First-principles data

| compound | symmetry | method | remark | result |
|---|---|---|---|---|
| InAg₂Sb | Pmmm, orthorhombic | OFR2 | doubtful: it relaxed to a cell whose proportions differ from the given one's by over 8% | unit cell volume 90.39 Å³; number of atoms in the cell 4 |
| FeNi₂ | Cmmm, orthorhombic | PBE | - | unit cell volume 134.2 Å³; number of formula units Z 4; volume per atom 11.18 Å³ |
| Ba₂SbBr | R3̄m, rhombohedral | PBEsol+D3(BJ) | - | unit cell volume (hexagonal axes) 451.5 Å³; number of formula units Z 3; volume per atom 37.62 Å³ |
| BeHfN₂ | P3m1, trigonal | r2SCAN | - | unit cell volume (4 atoms) 41.60 Å³ |
| KNiO₂ | P4₁2₁2, tetragonal | HSE06 | - | unit cell volume 246.9 Å³; number of formula units Z 4; volume per atom 15.43 Å³ |
| ammonium chloride phase III | - | r²SCAN+D4 | - | unit cell volume 55.29 Å³; number of formula units Z 1 |
| 3R-tantalum(IV) sulfide | R3m, rhombohedral | r²SCAN+D3(BJ) | - | unit cell volume (hexagonal axes) 174.8 Å³; number of atoms in the cell 9 |
| Pr₂Cu₅Al₅ | Pmmm, orthorhombic | r2SCAN | - | unit cell volume 202.7 Å³; number of formula units Z 1 |